Simulation summary

At the PBEsol level, Ag₃Cu₄Pt (R3m, No. 160) shows a volume of the conventional unit cell (hexagonal axes) of 334.5 Å³ and a number of atoms in the cell of 24. According to r2SCAN, Al2S3 (R-3) has a volume of the conventional unit cell (hexagonal axes) of 530.3 Å³, a number of formula units Z of 6 and a volume per atom of 17.68 Å³. According to r2SCAN+U, Cl₆NiV (R3̄, No. 148) has a volume of the conventional unit cell (hexagonal axes, Z = 3) of 499.4 Å³ and a volume per atom of 20.81 Å³. According to r2SCAN, Al₂CsF₆ (R3̄m, No. 166) has a volume of the conventional unit cell (hexagonal axes, 54 atoms) of 818.6 Å³.